Calculations on Mg<sub>9</sub>NiCu<sub>8</sub>Sn<sub>9</sub> (space group P31m, trigonal) with DFT-PBEsol yield a density ρ of 5.91 g/cm3 and a DOS at the Fermi level of 0.36 per eV per atom.
With DFT-PBEsol, we obtain for Na<sub>2</sub>LiSn (space group F-43m, cubic) a density ρ of 2.99 g/cm3 and a DOS at the Fermi level of 0.54 per eV per atom.
Calculations on rutile TiO2 (space group P42/mnm) with r2SCAN+rVV10 yield a density ρ of 4.28 g/cm3, a signed distance to the hull of all other phases (positive above) of 9 meV per atom and a cohesive energy of the solid of 6.91 eV/atom. Experimentally, it has a density of 4.26 g/cm³ (rutile, specific gravity) and a cohesive energy of 458 kcal/mol (rutile).
With DFT-PBE, we obtain for CsTaSe<sub>3</sub> (space group P6<sub>3</sub>/mmc, hexagonal) a density ρ of 5.67 g/cm3, a signed distance to the hull of all other phases (positive above) of 17 meV per atom, a cohesive energy of the solid of 4.33 eV/atom and a DOS at the Fermi level of 0.37 per eV per atom.
With DFT (r2SCAN), we obtain for Na<sub>2</sub>AgCuF<sub>6</sub> (space group P2<sub>1</sub>/c, monoclinic) a density ρ of 4.37 g/cm3, a signed distance to the hull of all other phases (positive above) of 0 meV per atom and a cohesive energy of the solid of 3.59 eV/atom.
Calculations on K<sub>3</sub>Bi<sub>2</sub>O<sub>2</sub>F<sub>5</sub> (space group I4/mmm, tetragonal) with DFT (r2SCAN) yield a density ρ of 5.46 g/cm3, a signed distance to the hull of all other phases (positive above) of 15 meV per atom and a cohesive energy of the solid of 3.85 eV/atom.
With DFT (r2SCAN), we obtain for Ca2Zr3O8 (space group Pm) a density ρ of 4.72 g/cm3, a signed distance to the hull of all other phases (positive above) of 44 meV per atom and a cohesive energy of the solid of 6.97 eV/atom.
With r2SCAN+U, we obtain for K<sub>2</sub>NaTiF<sub>6</sub> (space group Immm, orthorhombic) a density ρ of 2.99 g/cm3 and a signed distance to the hull of all other phases (positive above) of -36 meV per atom.
With r2SCAN+rVV10, we obtain for Nd<sub>4</sub>O<sub>5</sub>(O<sub>2</sub>)<sub>2</sub> (space group C2/m, monoclinic) a density ρ of 6.27 g/cm3 and a signed distance to the hull of all other phases (positive above) of 147 meV per atom.
With DFT-PBE, we obtain for trigonal potassium hexahydridosilicate a density ρ of 1.61 g/cm3, a signed distance to the hull of all other phases (positive above) of 18 meV per atom and a cohesive energy of the solid of 2.37 eV/atom.
Calculations on Ruddlesden-Popper SrGd<sub>2</sub>Al<sub>2</sub>O<sub>7</sub> with DFT-PBE yield a density ρ of 6.79 g/cm3, a signed distance to the hull of all other phases (positive above) of 29 meV per atom and a cohesive energy of the solid of 6.33 eV/atom.
Calculations on Na2NiFeO4 (space group Pc) with r2SCAN+U yield a density ρ of 4.55 g/cm3.
With DFT (r2SCAN), we obtain for EuMg(CO<sub>3</sub>)<sub>2</sub> (space group R-3c, rhombohedral) a density ρ of 4.31 g/cm3, a signed distance to the hull of all other phases (positive above) of 9 meV per atom and a cohesive energy of the solid of 5.91 eV/atom.
With r2SCAN+rVV10, we obtain for MgGa<sub>2</sub>Te<sub>2</sub>Se<sub>2</sub> (space group P1, triclinic) a density ρ of 4.80 g/cm3 and a cohesive energy of the solid of 3.35 eV/atom.
Calculations on MgZrRu2 (space group Fm-3m) with DFT (r2SCAN) yield a density ρ of 8.24 g/cm3, a signed distance to the hull of all other phases (positive above) of 98 meV per atom, a cohesive energy of the solid of 5.32 eV/atom and a DOS at the Fermi level of 0.84 per eV per atom.
Calculations on ThCoAl (space group C2/m, monoclinic) with DFT-PBEsol yield a density ρ of 9.26 g/cm3 and a DOS at the Fermi level of 0.49 per eV per atom.
Calculations on ZrNi4Rh (space group F-43m) with DFT-PBEsol yield a density ρ of 9.61 g/cm3 and a DOS at the Fermi level of 1.29 per eV per atom.
With DFT (r2SCAN), we obtain for ordered Cs<sub>1.5</sub>NaLi<sub>0.5</sub>Sb (space group P6<sub>3</sub>/mmc, hexagonal) a density ρ of 3.47 g/cm3, a signed distance to the hull of all other phases (positive above) of 27 meV per atom and a cohesive energy of the solid of 1.93 eV/atom.
Calculations on LuMg<sub>2</sub>Rh<sub>5</sub>Bi<sub>2</sub> (space group R-3m, rhombohedral) with DFT (r2SCAN) yield a density ρ of 11.19 g/cm3, a cohesive energy of the solid of 4.41 eV/atom and a DOS at the Fermi level of 0.52 per eV per atom.
With DFT-PBE, we obtain for Cr<sub>4</sub>GaB<sub>4</sub> (space group Immm, orthorhombic) a density ρ of 6.56 g/cm3, a signed distance to the hull of all other phases (positive above) of 60 meV per atom, a cohesive energy of the solid of 5.32 eV/atom and a DOS at the Fermi level of 0.49 per eV per atom.
With DFT (r2SCAN), we obtain for Li<sub>2</sub>MgPt<sub>2</sub>Al<sub>3</sub> (space group P-4m2, tetragonal) a density ρ of 7.36 g/cm3, a signed distance to the hull of all other phases (positive above) of -5 meV per atom, a cohesive energy of the solid of 4.21 eV/atom and a DOS at the Fermi level of 0.28 per eV per atom.
Calculations on In2ZrBr6 (space group P4/mnc) with DFT-PBE yield a density ρ of 4.24 g/cm3, a signed distance to the hull of all other phases (positive above) of -19 meV per atom and a cohesive energy of the solid of 3.24 eV/atom.
Calculations on Cs<sub>2</sub>MnFeO<sub>4</sub> (space group I-4, tetragonal) with r2SCAN+U yield a density ρ of 5.06 g/cm3 and a signed distance to the hull of all other phases (positive above) of 76 meV per atom.
With r2SCAN+U, we obtain for BeMnSiO<sub>4</sub> (space group I-4, tetragonal) a density ρ of 3.39 g/cm3 and a signed distance to the hull of all other phases (positive above) of 58 meV per atom.